Calculated properties

With r²SCAN, we obtain for arsenopyrite-type RhSb2 ([100] axis strained uniaxially by +2.4%) a first-shell Sb bond distance (max.) of 2.894 angstrom and a mean transverse strain ε_trans of -0.647 %.
With r²SCAN, we obtain for AlGa3N3Sb [Cm] (ε_biax = +1.2% in the (001) plane) a first-shell Sb bond distance (max.) of 2.499 angstrom and an out-of-plane strain normal to (001) of -1.555 %.